Computed values

- iridium aluminum germanide (Ir4Al5Ge) (Cmmm, no. 65): r2SCAN meta-GGA volume of the unit cell (Z = 2) 282.0 Å³
- barium calcium iron oxide (Ba2Ca2Fe4O9) (P4/mmm, no. 123): r2SCAN meta-GGA unit cell volume (Z = 1) 225.9 Å³, volume per atom 13.29 Å³